| Compound | Symmetry | Case | Theory | Result | measured |
|---|---|---|---|---|---|
| SrNi<sub>2</sub>Ge | P6<sub>3</sub>/mmc | - | r2SCAN+rVV10 | formation energy -0.41 eV/atom | - |
| Li<sub>2</sub>BaBi<sub>2</sub> | I4/mmm | - | r2SCAN+rVV10 | net spin moment 0.00 μB per atom | - |
| Hf<sub>3</sub>HgB<sub>4</sub> | P-6m2 | - | DFT (PBEsol) | square-wire resistivity ρ (w = 8 nm, T = 300 K, SOC included) 17.8 μΩ cm | - |
| TaRu<sub>2</sub>Zn | Fm-3m | - | DFT (r2SCAN) | volume 14.5 Å³ per atom | - |
| GaAlN<sub>2</sub> | R3m | +0.8% equibiaxial strain in (0001) | DFT (PBEsol) | unit-cell edge length a 3.166 Å; c-axis lattice parameter 15.33 Å; mass density 4.671 g cm⁻³; mean nearest-neighbour distance 1.912 Å; distance from aluminum to the closest atom in its first coordination shell 1.891 Å; longest Al–X distance (X = first-shell neighbor) 1.920 Å | - |
| Ga<sub>3</sub>SeS<sub>2</sub> | C2/m | - | PET-OMat-S+D3(BJ) (machine-learned potential) | volume 22.6 Å³ per atom | - |
| Zn<sub>2</sub>SiO<sub>4</sub> | Fd-3m | - | DFT (PBEsol) | formation energy -2.01 eV/atom | Zn2SiO4 (R-3): formation enthalpy = -1636.7 kJ/mol (298 K) |
| V<sub>3</sub>AlN | Pm-3m | - | DFT (r2SCAN) | mass density 5.21 g cm⁻³; E<sub>coh</sub> 5.18 eV/atom; total density of states (TDOS) at E<sub>F</sub> 0.70 per eV per atom | - |